crystal & symmetry & theory & result \\
\hline
CsRbCl2 & Fm-3m & r2SCAN+rVV10 & volume of the unit cell 510.2 Å³; number of atoms in the cell 16 \\
Y2HgS4 & I-4m2 & r2SCAN+rVV10 & unit-cell volume (Z = 2) 321.3 Å³; volume per atom 22.95 Å³ \\
In6AlSb3As4 & R3m & GGA-PBEsol & unit cell volume (hexagonal axes, Z = 3) 1012 Å³; volume per atom 24.10 Å³ \\
ordered AlAs0.25Sb0.75 & R3m, #160 & GGA-PBEsol & cell volume V (hexagonal axes, 24 atoms) 661.2 Å³; volume per atom 27.55 Å³ \\
FeN & Fm-3m & r²SCAN & cell volume 75.28 Å³; number of formula units Z 4; volume per atom 9.410 Å³ \\
copper(II) fluoride (CuF2) & Fmm2, #42 & HSE06+D3 & volume of the unit cell 291.1 Å³; number of formula units Z 8; volume per atom 12.13 Å³ \\
InGaSiS4 & I-4, #82 & r²SCAN & conventional cell volume (14 atoms) 360.6 Å³; volume per atom 25.76 Å³ \\
Pb3ZnSTe3 & Amm2, #38 & HSE & volume of the unit cell (Z = 2) 519.5 Å³ \\